WMoTe4 (space group Cm) by r2SCAN+D3(BJ) => unit cell volume 307.8 Å³, number of formula units Z 2, volume per atom 25.65 Å³
Na4SeS (space group P4/mmm) by PET-OMAD-S (machine-learned potential) => volume of the unit cell 146.8 Å³, number of formula units Z 1
Ti4MnBi2 (space group I4/mcm) by DFT-PBE => volume of the unit cell (28 atoms) 558.9 Å³
monoclinic Ni2Al5Ge (space group #11) by DFT-r2SCAN => cell volume 230.6 Å³, number of atoms in the cell 16
In2NP (space group P-6m2) by vdW-DF-cx => volume of the conventional unit cell 96.86 Å³, number of formula units Z 1
MgZn3Te4 (space group Pm) by vdW-DF3-opt1 => conventional cell volume 233.2 Å³, number of formula units Z 1
monoclinic Dy5Se6S (space group #12) by r2SCAN+rVV10 => unit cell volume (24 atoms) 600.0 Å³
rhombohedral Rb5I3BrCl (space group #160) by r2SCAN+rVV10 => unit cell volume (hexagonal axes) 1318 Å³, number of formula units Z 3, volume per atom 43.93 Å³